When InP (F-43m) is measured, the hole mass is 0.6 m_e (300 K). With GLLB-SC, we obtain for zincblende InP (F-43m, cubic) a directionally averaged hole effective mass (harmonic mean) of 0.175 m_e.
Calculations on GaTaZrC (P-6m2, hexagonal) with DFT (r2SCAN) yield a Zr-site Vzz of 3.14 ×10²¹ V/m², an EFG asymmetry parameter η at the Zr site of 0.00, a magnitude of the Zr quadrupole coupling constant of 13.4 MHz, a highest-frequency Zr NQR line of 4.01 MHz, a Ta-site Vzz of 3.75 ×10²¹ V/m² and an EFG asymmetry parameter η at the Ta site of 0.00.
Calculations on Ga4Mn (Im-3m, cubic) with DFT (r2SCAN) yield an ε1 at 633 nm of 19 and an Im(ε) at 633 nm of 14.
Calculations on a (102)-oriented Y2B4C surface (Immm, orthorhombic) with DFT (r2SCAN) yield a surface energy γ of 1.78 J/m^2.
Calculations on amorphous Se59Ge36In5 with r²SCAN+rVV10 (remark: a learned potential made the glass) yield a harmonic specific heat at 500 K of 0.312 J/g·K and a harmonic specific heat at 600 K of 0.314 J/g·K.
With r²SCAN+U shifted to the HSE06 gap, we obtain for WHfScO6 (P42nm, tetragonal) a RI (long-wavelength limit) of 2.25, a high-frequency dielectric constant of 5.06, a refractive index at 589 nm of 2.38, a zero-frequency electronic birefringence Δn(0) of 0.047, a refractive-index anisotropy at 589 nm of 0.076 and a lowest photon energy with direct absorption coefficient α_dir ≥ 1 μm⁻¹ of 2.14 eV.
With hybrid DFT (HSE06), we obtain for MnPb2TeO6 (Fm-3m, cubic) a calculated direct band gap of 2.42 eV and a calculated band gap including spin-orbit coupling of 2.21 eV.
Calculations on the Cu_i defect in amorphous O66.67Ti33.33 with hybrid DFT (HSE06) (remark: this method missed its lab check; a learned potential made the glass; often inside a band) yield a trap level σ over sites (vertical transition +2 → +3, energies from Ev) of 0.11 eV.
With DFT (r2SCAN), we obtain for Au12PtPd3 (P4/mmm, tetragonal) a bare conduction-electron plasma energy Ep of 6.96 eV, a lowest bulk plasmon energy of 21.43 eV, a Q_LSP (−ε′/ε″) at 633 nm of 0.49, a percentage of solar radiation absorbed by an opaque slab of 34 %, a visible light transmission (VLT) through a 10 nm film of 32 % and a hyperbolic bandwidth of 0.00 eV.
Calculations on Ni2PdRuB2 (Fmm2, orthorhombic) ((010) in-plane biaxial strain of -2.4%) with WC (remark: doubtful: the average over energy may be far from the value at the Fermi level itself, and can even change the other way) yield a near-Fermi-level density of states (DOS, window half-width ≈ 0.2 eV) of 0.435 states/eV per atom.
Calculations on Hf31CrN16 (Pm, monoclinic) (double counting: following, bands: pbesol, kelvin: 600) with PBEsol+DMFT at 600 K yield a magnetic-ion contribution to the states at the poorer edge of the DMFT gap (0 if there is no gap or a wide band sets it) of 0.00 %.
With r²SCAN+rVV10, we obtain for amorphous Ta2O5-WO3 (molar ratio 73.9:26.1) (remark: a learned potential made the glass) an electronic contribution to the dielectric constant of 4.07 and an εs of 20.3.